LaScPt2Cu (I-4m2); DFT-r2SCAN; theoretical electronic band gap Eg with SOC included: 0.00 eV
Tl3Cr2UTe6 (C2/m); r²SCAN+rVV10; theoretical electronic band gap Eg with SOC included: 0.00 eV
Zr2NiBi (P21/m); DFT-r2SCAN; theoretical electronic band gap Eg with SOC included: 0.00 eV
La2Au3Sn (Pmm2); DFT-r2SCAN; theoretical electronic band gap Eg with SOC included: 0.00 eV
In24Al7SbP32 (P-43m); r²SCANh; theoretical electronic band gap Eg with SOC included: 0.94 eV; ρ: 4.30 g/cm3; energy above the convex hull of competing phases: 39 meV atom⁻¹
Fe2TiSn (P4/mmm); DFT-r2SCAN; theoretical electronic band gap Eg with SOC included: 0.00 eV
Ag7SbSe6 (R3); DFT-HSE06; theoretical electronic band gap Eg with SOC included: 0.00 eV
Y2Au3Zn4Al (P-4m2); DFT-r2SCAN; theoretical electronic band gap Eg with SOC included: 0.00 eV
La3CTe2 (C2/c); DFT-HSE06; theoretical electronic band gap Eg with SOC included: 0.00 eV
Ag8Al7BO16 (P1); r²SCANh; theoretical electronic band gap Eg with SOC included: 2.09 eV; ρ: 5.61 g/cm3; energy above the convex hull of competing phases: 73 meV atom⁻¹
HfTiAs2Te2 (Imm2); DFT-HSE06; theoretical electronic band gap Eg with SOC included: 0.00 eV
CoIrSi (Pnma); DFT-r2SCAN; theoretical electronic band gap Eg with SOC included: 0.00 eV
Ba3V0.7Nb1.3O8 (R-3m), substitutionally disordered alloy; DFT-HSE06; theoretical electronic band gap Eg with SOC included: 5.56 eV
Sc23GaAl40O96 (C222); DFT-HSE06; theoretical electronic band gap Eg with SOC included: 5.78 eV
PtSe0.743S1.257 (P-3m1), substitutionally disordered alloy; DFT-HSE06; theoretical electronic band gap Eg with SOC included: 0.86 eV; theoretical lowest direct bandgap: 1.41 eV
Nd7Pt3 (P63mc); DFT-r2SCAN (remark: 4f levels left out); theoretical electronic band gap Eg with SOC included: 0.00 eV
CaAu2BiSb (P21/m); DFT-HSE06; theoretical electronic band gap Eg with SOC included: 0.00 eV
AgAu2Al2 (P-1); DFT-r2SCAN; theoretical electronic band gap Eg with SOC included: 0.00 eV
Ag5Au2Zn12 (C2/m); DFT-r2SCAN; theoretical electronic band gap Eg with SOC included: 0.00 eV
TlNiUS3 (Cmcm); DFT-r2SCAN; theoretical electronic band gap Eg with SOC included: 0.00 eV
TlReBr6 (C2/c); r²SCAN+rVV10; theoretical electronic band gap Eg with SOC included: 0.00 eV
Zr6RuIr5 (P2/m); DFT-r2SCAN; theoretical electronic band gap Eg with SOC included: 0.00 eV